First-principles data

| crystal | space group | case | functional | result |
|---|---|---|---|---|
| Au(111) on YAlO3(100) (orthorhombic perovskite structure) | - | - | r²SCAN+rVV10 | interface spacing 2.25 Å |
| AgGaGeO4 | I-4, no. 82 | (110) face, O-terminated, with AgGa beneath, from the bulk band edges | r2SCAN | VBM depth below vacuum 7.0 eV |